Formula & Symmetry & Functional & Result \\
\hline
SrCuAg & P-6m2 & optB88-vdW & electronic density of states near the Fermi level (within about 0.2 eV) 0.393 states/eV per atom; Voigt–Reuss–Hill shear modulus 19.58 GPa; isotropic Young's modulus in the Voigt–Reuss–Hill (VRH) scheme 51.18 GPa; elastic stiffness coefficient c11 82.59 GPa; elastic stiffness coefficient c12 46.00 GPa; elastic stiffness coefficient c13 28.80 GPa \\
K3InW2O9 & P-3m1 & r2SCAN meta-GGA & enthalpy of formation -2.27 eV per atom \\